Calculated properties

At the r²SCAN+rVV10 level, LaHfSb in I4/mmm, tetragonal shows an energy of formation of -0.84 eV per atom.
According to r2SCAN, double perovskite Sr₂ZnUO₆ has a mean phonon frequency (Sr) of 129 cm-1, a mean phonon frequency (Zn) of 161 cm-1, a mean phonon frequency (U) of 172 cm-1 and a mean phonon frequency (O) of 358 cm-1.